First-principles data

According to a fit to the RPA's screening (on r2SCAN's bands), NaI3Br3 in P1, triclinic has a range-separation parameter μ of 1.08 Å⁻¹.

At the a fit to the RPA's screening (on r2SCAN's bands) level, LaNaO2 in R-3m, rhombohedral shows a range-separation parameter μ of 1.34 Å⁻¹.

At the a fit to the RPA's screening (on r2SCAN's bands) level, SnGaCaN3 in R3m, rhombohedral shows a range-separation parameter μ of 1.42 Å⁻¹.

At the a fit to the RPA's screening (on r2SCAN's bands) level, SnHgK2Te4 in I-42m, tetragonal shows a range-separation parameter μ of 1.14 Å⁻¹.

According to a fit to the RPA's screening (on r2SCAN's bands), InTl3Cl6 in Fm-3m, cubic has a range-separation parameter μ of 1.16 Å⁻¹.

According to a fit to the RPA's screening (on r2SCAN's bands), MgKBr3 in Pnma, orthorhombic has a range-separation parameter μ of 1.21 Å⁻¹.

At the a fit to the RPA's screening (on r2SCAN's bands) level, rhombohedral CsGeCl3 shows a range-separation parameter μ of 1.17 Å⁻¹.

According to a fit to the RPA's screening (on r2SCAN's bands), 2H β-GaSe has a range-separation parameter μ of 1.19 Å⁻¹.

At the a fit to the RPA's screening (on r2SCAN's bands) level, ordered Hg0.8Cd0.2S in C2, monoclinic shows a range-separation parameter μ of 1.24 Å⁻¹.

At the a fit to the RPA's screening (on r2SCAN's bands) level, CaCl2 in P-3m1, trigonal shows a range-separation parameter μ of 1.29 Å⁻¹.

At the a fit to the RPA's screening (on r2SCAN's bands) level, MgLuNaSe3 in R3m, rhombohedral shows a range-separation parameter μ of 1.19 Å⁻¹.

At the a fit to the RPA's screening (on r2SCAN's bands) level, ordered ZnTe0.5S0.5 in P-4m2, tetragonal shows a range-separation parameter μ of 1.23 Å⁻¹.